{"formula": "dysprosium(III) oxide (Dy2O3)", "sg": "R-3m", "xc": "r2SCAN meta-GGA", "volume of the unit cell (hexagonal axes, Z = 6) [Å³]": 409.8}
{"formula": "RuTa2CsTe2Se", "sg": "P21/m", "xc": "vdW-DF3-opt2", "volume of the unit cell (14 atoms) [Å³]": 391.7}
{"formula": "PbSn2Si5", "sg": "P-42m", "xc": "DFT (PBEsol)", "volume of the unit cell [Å³]": 204.3, "number of atoms in the cell": 8}
{"formula": "InAg2", "sg": "Pnma", "xc": "r2SCAN meta-GGA", "volume of the unit cell (12 atoms) [Å³]": 226.4}
{"formula": "Sn2GaKF8", "sg": "P-1", "xc": "r2SCAN meta-GGA", "volume of the unit cell (12 atoms) [Å³]": 206.0}
{"formula": "ZnNiBaH6", "sg": "P-6m2", "xc": "HSE06 hybrid DFT", "volume of the unit cell [Å³]": 92.78, "number of atoms in the cell": 9, "volume per atom [Å³]": 10.31}
{"formula": "Nb2TaC3", "sg": "P-6m2", "xc": "r2SCAN meta-GGA", "volume of the unit cell (Z = 2) [Å³]": 138.8}
{"formula": "LuThTaO6", "sg": "P-6", "xc": "r2SCAN meta-GGA", "volume of the unit cell [Å³]": 98.55, "number of formula units Z": 1, "volume per atom [Å³]": 10.95}